Simulation summary

Formula; Space group; Case; Theory; Result
Rb4HCl2Br; P2/m; -; PBEsol+D3(BJ); lowest Γ-point phonon frequency excluding acoustic modes (imaginary reported as negative) 34.14 cm-1
NiCu₂Ir₂; C2/m; -; HSE06; lowest Γ-point phonon frequency excluding acoustic modes (imaginary reported as negative) 64.82 cm-1
CuKC₂; P4/mmm; -; HSE06; lowest Γ-point phonon frequency excluding acoustic modes (imaginary reported as negative) 65.75 cm-1
Heusler GaRu₂Ti; -; -; SevenNet-l3i5 (machine-learned potential); lowest Γ-point phonon frequency excluding acoustic modes (imaginary reported as negative) 120.2 cm-1
Sn₂YCa; P4/mmm; -; HSEsol; lowest Γ-point phonon frequency excluding acoustic modes (imaginary reported as negative) 86.62 cm-1
Al₃PAs₂; I-4m2; ε_biax = +0.8% in the (110) plane; PBEsol; "lowest Γ-point phonon frequency excluding acoustic modes (imaginary reported as negative) 88.57 cm-1; κl,avg (300 K) 42.56 W/m-K; κL perpendicular to c at room temperature 46.75 W/m-K; lattice thermal conductivity (κxx + κyy + κzz)/3 at room temperature with one isotope per element 42.56 W/m-K"
OsAsSe; P2₁/c; -; r2SCAN; lowest Γ-point phonon frequency excluding acoustic modes (imaginary reported as negative) 116.7 cm-1
Ag₄S₃O₃; P1; ε_biax = -2% in the (100) plane; r2SCAN; lowest Γ-point phonon frequency excluding acoustic modes (imaginary reported as negative) 80.86 cm-1
ZnAlBO4; I-4; -; SevenNet-0 (machine-learned potential); lowest Γ-point phonon frequency excluding acoustic modes (imaginary reported as negative) 174.7 cm-1
ordered Na₀.₄K₀.₆Br; C2/m; -; r2SCAN; "lowest Γ-point phonon frequency excluding acoustic modes (imaginary reported as negative) 43.68 cm-1; mean electronic dielectric constant ε∞ 2.555; mean long-wavelength refractive index 1.599"
AuBa₂P; Fm-3m; -; PBEsol; "lowest Γ-point phonon frequency excluding acoustic modes (imaginary reported as negative) 64.59 cm-1; ne − no 0.000"
SrTiSb; I4/mmm; -0.5% biaxial strain in the (110) plane; MACE-MPA-0 (machine-learned potential); lowest Γ-point phonon frequency excluding acoustic modes (imaginary reported as negative) 72.36 cm-1